{"formula": "ZrNiZn2", "sg": "Pmmn", "xc": "DFT-r2SCAN", "reflectance (450 nm) [%]": 46, "reflectance (550 nm) [%]": 53, "reflectance (633 nm) [%]": 53, "reflectance (650 nm) [%]": 54}
{"formula": "ZrTaCr4", "sg": "F-43m", "xc": "DFT-r2SCAN", "reflectance (450 nm) [%]": 63, "reflectance (550 nm) [%]": 67, "reflectance (633 nm) [%]": 66, "reflectance (650 nm) [%]": 66}
{"formula": "LaYCu2GeSi", "sg": "P3m1", "xc": "DFT-r2SCAN", "reflectance (450 nm) [%]": 35, "reflectance (550 nm) [%]": 41, "reflectance (633 nm) [%]": 53, "reflectance (650 nm) [%]": 55}
{"formula": "LaYMo₂C₃", "sg": "No. 8", "xc": "DFT-r2SCAN", "reflectance (450 nm) [%]": 41, "reflectance (550 nm) [%]": 42, "reflectance (633 nm) [%]": 42, "reflectance (650 nm) [%]": 43}
{"formula": "HfFe₄Ir", "sg": "No. 216", "xc": "DFT-r2SCAN", "reflectance (450 nm) [%]": 54, "reflectance (550 nm) [%]": 60, "reflectance (633 nm) [%]": 63, "reflectance (650 nm) [%]": 63}
{"formula": "ThMgSi2", "sg": "I41/amd", "xc": "DFT-r2SCAN", "reflectance (450 nm) [%]": 52, "reflectance (550 nm) [%]": 54, "reflectance (633 nm) [%]": 57, "reflectance (650 nm) [%]": 57}
{"formula": "Sc₆GeSi₂S₃", "sg": "No. 12", "xc": "DFT-r2SCAN", "reflectance (450 nm) [%]": 38, "reflectance (550 nm) [%]": 44, "reflectance (633 nm) [%]": 44, "reflectance (650 nm) [%]": 44}
{"formula": "Ca₃ZnIn₁₂", "sg": "No. 123", "xc": "DFT-r2SCAN", "reflectance (450 nm) [%]": 82, "reflectance (550 nm) [%]": 85, "reflectance (633 nm) [%]": 86, "reflectance (650 nm) [%]": 85}
{"formula": "SrMgZn₂Ga", "sg": "No. 44", "xc": "DFT-r2SCAN", "reflectance (450 nm) [%]": 58, "reflectance (550 nm) [%]": 55, "reflectance (633 nm) [%]": 58, "reflectance (650 nm) [%]": 58}
{"formula": "SmOs₂B₂", "sg": "No. 70", "xc": "DFT-r2SCAN", "reflectance (450 nm) [%]": 43, "reflectance (550 nm) [%]": 52, "reflectance (633 nm) [%]": 54, "reflectance (650 nm) [%]": 54}
{"formula": "Y₄BSeS₂", "sg": "No. 119", "xc": "DFT-r2SCAN", "reflectance (450 nm) [%]": 27, "reflectance (550 nm) [%]": 30, "reflectance (633 nm) [%]": 31, "reflectance (650 nm) [%]": 32}
{"formula": "Al12Si", "sg": "Im-3", "xc": "DFT-r2SCAN", "reflectance (450 nm) [%]": 92, "reflectance (550 nm) [%]": 91, "reflectance (633 nm) [%]": 92, "reflectance (650 nm) [%]": 92}
{"formula": "BaPdCuSn₂", "sg": "No. 119", "xc": "DFT-r2SCAN", "reflectance (450 nm) [%]": 43, "reflectance (550 nm) [%]": 42, "reflectance (633 nm) [%]": 48, "reflectance (650 nm) [%]": 50}
{"formula": "RhPd2Cu", "sg": "P4/mmm", "xc": "DFT-r2SCAN", "reflectance (450 nm) [%]": 65, "reflectance (550 nm) [%]": 70, "reflectance (633 nm) [%]": 73, "reflectance (650 nm) [%]": 73}
{"formula": "Y₂ScAs₃", "sg": "No. 164", "xc": "DFT-r2SCAN", "reflectance (450 nm) [%]": 37, "reflectance (550 nm) [%]": 38, "reflectance (633 nm) [%]": 38, "reflectance (650 nm) [%]": 39}
{"formula": "Hf₂CoCuSn₂", "sg": "No. 156", "xc": "DFT-r2SCAN", "reflectance (450 nm) [%]": 49, "reflectance (550 nm) [%]": 49, "reflectance (633 nm) [%]": 47, "reflectance (650 nm) [%]": 48}
{"formula": "LaIr₂Sn₂", "sg": "No. 139", "xc": "DFT-r2SCAN", "reflectance (450 nm) [%]": 47, "reflectance (550 nm) [%]": 47, "reflectance (633 nm) [%]": 43, "reflectance (650 nm) [%]": 42}
{"formula": "Ir₃Ga₇", "sg": "No. 229", "xc": "DFT-r2SCAN", "reflectance (450 nm) [%]": 35, "reflectance (550 nm) [%]": 28, "reflectance (633 nm) [%]": 35, "reflectance (650 nm) [%]": 40}
{"formula": "Hf₂ZnN", "sg": "No. 194", "xc": "DFT-r2SCAN", "reflectance (450 nm) [%]": 53, "reflectance (550 nm) [%]": 50, "reflectance (633 nm) [%]": 53, "reflectance (650 nm) [%]": 52}
{"formula": "TiCr4Al", "sg": "F-43m", "xc": "DFT-r2SCAN", "reflectance (450 nm) [%]": 57, "reflectance (550 nm) [%]": 67, "reflectance (633 nm) [%]": 64, "reflectance (650 nm) [%]": 65}
{"formula": "zirconium diantimonide", "sg": "No. 140", "xc": "DFT-r2SCAN", "reflectance (450 nm) [%]": 52, "reflectance (550 nm) [%]": 57, "reflectance (633 nm) [%]": 51, "reflectance (650 nm) [%]": 52}
{"formula": "Ti2RhGa", "sg": "P4/mmm", "xc": "DFT-r2SCAN", "reflectance (450 nm) [%]": 50, "reflectance (550 nm) [%]": 55, "reflectance (633 nm) [%]": 55, "reflectance (650 nm) [%]": 56}
{"formula": "CaLa₃Mg₄", "sg": "No. 47", "xc": "DFT-r2SCAN", "reflectance (450 nm) [%]": 54, "reflectance (550 nm) [%]": 58, "reflectance (633 nm) [%]": 60, "reflectance (650 nm) [%]": 61}
{"formula": "IrCu₄Zn", "sg": "No. 65", "xc": "DFT-r2SCAN", "reflectance (450 nm) [%]": 59, "reflectance (550 nm) [%]": 62, "reflectance (633 nm) [%]": 61, "reflectance (650 nm) [%]": 61}
{"formula": "La₂Pt₄CuSb₃", "sg": "No. 115", "xc": "DFT-r2SCAN", "reflectance (450 nm) [%]": 44, "reflectance (550 nm) [%]": 46, "reflectance (633 nm) [%]": 47, "reflectance (650 nm) [%]": 47}
{"formula": "Sc₄Ni₂PdAu", "sg": "No. 166", "xc": "DFT-r2SCAN", "reflectance (450 nm) [%]": 33, "reflectance (550 nm) [%]": 39, "reflectance (633 nm) [%]": 43, "reflectance (650 nm) [%]": 44}
{"formula": "Nb₂VW₈", "sg": "No. 12", "xc": "DFT-r2SCAN", "reflectance (450 nm) [%]": 54, "reflectance (550 nm) [%]": 56, "reflectance (633 nm) [%]": 59, "reflectance (650 nm) [%]": 59}
{"formula": "In₅Ga₆Sn", "sg": "No. 12", "xc": "DFT-r2SCAN", "reflectance (450 nm) [%]": 90, "reflectance (550 nm) [%]": 89, "reflectance (633 nm) [%]": 89, "reflectance (650 nm) [%]": 88}
{"formula": "La₂Pt₂Bi", "sg": "No. 127", "xc": "r2SCAN+rVV10", "reflectance (450 nm) [%]": 49, "reflectance (550 nm) [%]": 45, "reflectance (633 nm) [%]": 49, "reflectance (650 nm) [%]": 51}
{"formula": "La₂Mg", "sg": "No. 139", "xc": "DFT-r2SCAN", "reflectance (450 nm) [%]": 61, "reflectance (550 nm) [%]": 66, "reflectance (633 nm) [%]": 64, "reflectance (650 nm) [%]": 63}
{"formula": "Ni₄AlGe", "sg": "No. 26", "xc": "DFT-r2SCAN", "reflectance (450 nm) [%]": 47, "reflectance (550 nm) [%]": 55, "reflectance (633 nm) [%]": 60, "reflectance (650 nm) [%]": 61}
{"formula": "YCoB", "sg": "P4/nmm", "xc": "r2SCAN+rVV10", "reflectance (450 nm) [%]": 45, "reflectance (550 nm) [%]": 47, "reflectance (633 nm) [%]": 48, "reflectance (650 nm) [%]": 49}